Calculated properties

Compound; Symmetry; System; Theory; Remark; Result; measured
LiI; P-3m1; -0.5% uniaxial strain along [1-100]; HSE06+D3; -; "cell parameter a 4.595 Å; unit cell dimension c 7.072 Å; density 3.424 g/cm3; average distance from each atom to its closest neighbor 2.732 Å; d_min(I–first shell) 2.732 Å; maximum first-shell bond length around iodine 2.815 Å"; unstrained LiI (Fm-3m): density 4.06 g/cm³ (298 K)
LiGaGe; P6₃mc; -; r²SCAN; -; "d_NN(Ga–Ge) 2.53 Å; d_NN(Li–Ge) 2.71 Å"; -
orthorhombic perovskite NdTiO₃; -; -; r²SCAN+U; -; "square root of the per-axis mean-square displacement (MSD) of Nd at 0 K 0.033 Å; square root of the per-axis mean-square displacement (MSD) of Ti at 0 K 0.037 Å; square root of the per-axis mean-square displacement (MSD) of O at 0 K 0.057 Å"; -
SrPd6Ga12; R-3m; -; r²SCAN; -; "σ_abs/V for a small spherical nanoparticle in water at λ = 400–700 nm 12 μm²/μm³; σ_abs/V for a small spherical nanoparticle in water at λ = 700–1350 nm 3.7 μm²/μm³"; -
Sc₄In₃Sn; Pmma; -; r²SCAN; -; "resistivity–mean free path product along the worst axis 27.7 ×10⁻¹⁶ Ω m²; transport spin polarisation -11 %"; -
PdCu₂F₅; C2/m; -; PBEsol+DMFT; -; "largest screened d-shell local moment in the paramagnetic phase 1.759 Bohr magnetons; max. d-shell μ_inst 1.822 Bohr magnetons"; -
Nb₂Mn₃Pt; R3̄m; -; r²SCAN; -; Fermi-level density of states 0.92 per eV per atom; -
BiCrF₅; C2/c; -; r²SCAN+U; -; "d_NN(Cr–F) 1.96 Å; d_NN(Bi–F) 2.21 Å"; -
Ca₂Ta₂O₇; C2/m; Ca vacancy defect; r²SCAN with HSE06 band edges; -; "number of unpaired electrons (q = +3) 1; number of unpaired electrons (q = +1) 1; number of unpaired electrons (q = 0) 0.00; number of unpaired electrons (q = -1) 1; number of unpaired electrons (q = -2) 0.00"; -
Mg2NiGa2; C2/m; -; r²SCAN; -; "reflectance at 450 nm 56 %; reflectance at 550 nm 57 %; reflectance at 633 nm 64 %; reflectance at 650 nm 65 %"; -
Ba3Sb2S7; C2/c; -; r²SCAN+rVV10; -; effective mass of electrons 1.30 m₀; -
FePt₃B₂; Fmm2; -; r²SCAN-L; doubtful: it includes the strain energy of another functional's geometry; formation energy from the elements 0.06 eV per atom; -